First-principles data

r²SCAN gives Y3ZrO6 (R-3) a magnetic moment of 0.00 μB per formula unit.
r²SCAN predicts that Hg3Zn2(CN)4Cl2 (Cm) has a magnetic moment of 0.00 μB per formula unit.
r²SCAN gives Cr2AlC MAX phase (P63/mmc) a magnetic moment of 0.00 μB per formula unit.
r²SCAN predicts that Ca2Pt3O8 (R-3m) has a magnetic moment of 0.00 μB per formula unit.
PBE gives FeIr3Ni3Ge (P4mm) (remark: not the ground state) a magnetic moment of 3.69 μB per formula unit.
LDA predicts that ZrMnZnCu3 (R3m) (remark: another spin order may be lower) has a magnetic moment of 3.02 μB per formula unit.
BLYP predicts that Sb2RuFeO6 (Cm) (remark: another spin order may be lower) has a magnetic moment of 5.50 μB per formula unit.
r²SCAN predicts that La6Al2Sn (Immm) has a magnetic moment of 0.73 μB per formula unit.
r²SCAN predicts that Nb3O7 (C2/m) (remark: the magnetic order is undecided) has a magnetic moment of 0.66 μB per formula unit.
r2SCAN+U gives BaSmCo2O5 (P4/mmm) (remark: 4f moments left out) a magnetic moment of 0.00 μB per formula unit.
r²SCAN gives BaCuBS3 (P21/c) a magnetic moment of 0.00 μB per formula unit.
r2SCAN+U predicts that V2WO6 (P42/mnm) has a magnetic moment of 0.00 μB per formula unit.